P-3m1 SrMg2Bi2(10-11) on Pnma Li3PO4(100) by r²SCAN+rVV10 => ideal work of separation 0.55 J m-2, shortest nearest-neighbour distance across the interface 2.04 Å, interface dipole Δ 1.00 eV
TiN(100) deposited on Cu2HgGeS4(110) by r²SCAN+rVV10 (remark: this method failed a lab check: work of separation) => ideal work of separation 0.995 J m-2
NbSe2(0001) deposited on ZrRu(111) by r²SCAN+rVV10 => ideal work of separation 2.58 J m-2, shortest nearest-neighbour distance across the interface 2.43 Å, work function difference (NbSe2 minus ZrRu) 1.69 eV
I23 Bi12SiO20(100) on C2/c BiVO4(010) by r²SCAN+rVV10 => ideal work of separation 0.784 J m-2, shortest nearest-neighbour distance across the interface 2.15 Å
P21/c HfO2(111) on P21/c TaON(111), fit 3 by r²SCAN+rVV10 => ideal work of separation 3.28 J m-2, shortest nearest-neighbour distance across the interface 2.03 Å, interface dipole Δ -0.276 eV
Au(100) deposited on SrSnO3(010) by r²SCAN+rVV10 (remark: this method failed a lab check: work of separation) => ideal work of separation 1.19 J m-2
ZnSiN2(010) deposited on YScO3(110) by r²SCAN+rVV10 => ideal work of separation 2.56 J m-2, shortest nearest-neighbour distance across the interface 1.67 Å, interface dipole Δ 2.72 eV
AgAlS2(101) deposited on GaAs(110) by r²SCAN+rVV10 => ideal work of separation 0.565 J m-2, shortest nearest-neighbour distance across the interface 2.31 Å, interface dipole Δ 0.402 eV